{"compound": "NbRh", "space_group": "P21/m, #11", "method": "r2SCAN", "unit cell volume (4 atoms) [Å³]": 63.35}
{"compound": "SrSbSeF", "space_group": "C2/m, #12", "method": "r²SCAN+rVV10", "unit cell volume (16 atoms) [Å³]": 382.7}